## (1 1 0)-oriented ScY2Mg surface [P4mm], 12.4 Å thick
SCAN+rVV10 results
work function Φ: 3.28 eV